First-principles data

the Ti₃Al(0001)/BeTe(110) contact was studied in r²SCAN+rVV10 with HSE06 band edges (remark: this method failed a lab check: a barrier's change between two metals on one substrate), where its n-type Schottky barrier height equals 1.11 eV and its p-type Schottky barrier height equals 1.27 eV.